Computed values

compound & symmetry & system & theory & result \\
\hline
LaYInGa & F$\bar{4}$3m & - & r2SCAN meta-GGA & plasma frequency 3.87 eV; square root of the mean-square Fermi velocity 5.88 ×10⁵ m/s; ρλ 21.7 ×10⁻¹⁶ Ω m² \\
I-42d CuInTe2(110) on F-43m AlSb(110) & - & - & r2SCAN+rVV10 with dielectric-dependent hybrid r2SCAN band edges & hole barrier from CuInTe$_{2}$ into AlSb 0.16 eV \\
VIr2Zn & P4/mmm & (110) surface, 3.9 Å film & DFT (PBEsol) & surface formation energy 2.8 J m⁻² \\
La$_{6}$P$_{5}$F & C2/m & - & r2SCAN+rVV10 & bulk modulus K 72 GPa \\
NbV$_{3}$O$_{10}$ & P4 & temperature: 300 & Boltzmann equation in r2SCAN+U & directionally averaged κ$_{L}$ at 300 K (BTE, r2SCAN+U) 3.77 W/m·K; smallest eigenvalue of the κ$_{lat}$ tensor (r2SCAN+U, T = 300 K) 1.88 W/m·K; maximum-to-minimum directional phonon thermal conductivity ratio at 300 K from r²SCAN+U 2.5; mean fractional phonon linewidth ⟨Γ/ω⟩ at T = 300 K from r²SCAN+U 2.8 %; proportion of κ$_{lat}$ due to intermode phonon tunnelling at 300 K (Boltzmann transport, r²SCAN+U) 13.83 % \\
BaPdO2 & Pnma & - & r2SCAN meta-GGA & density ρ 6.09 g cm⁻³; ΔE vs. competing phases -15 meV/atom; cohesive energy per atom 4.78 eV/atom \\
SrCaMgAs2 & Cmc21 & - & r2SCAN+rVV10 and r2SCAN & elastic constant C$_{44}$ 29.6 GPa; elastic constant C$_{55}$ 39.6 GPa; elastic constant C$_{66}$ 44.8 GPa \\
HfPd$_{2}$ & I4/mmm & - & r2SCAN meta-GGA & NN Hf–Pd separation 2.79 angstrom \\
ZnBeTe$_{2}$ & P$\bar{4}$m2 & no spin & HSEsol & volume 25 Å³ per atom \\
CaMnO3 & Pnma & at 600 K & r2SCAN+U & median MFP of heat-carrying phonons 17 nm; thermal-conductivity-weighted median phonon group velocity 4.3 km s⁻¹; κ-weighted median phonon relaxation time 3.3 ps \\
Rb$_{3}$AcTa$_{2}$O$_{8}$ & P$\bar{3}$m1 & - & r2SCAN meta-GGA & formation energy per atom -2.9 eV/atom \\
CsMo3Se3 & P63/m & - & HSE06 with spin–orbit coupling & thermopower of the undoped material at 300 K assuming DOS-proportional scattering -2 μV K⁻¹; thermopower of the undoped material at 600 K assuming DOS-proportional scattering -5 μV K⁻¹; thermopower of the undoped material at 900 K assuming DOS-proportional scattering -4 μV K⁻¹ \\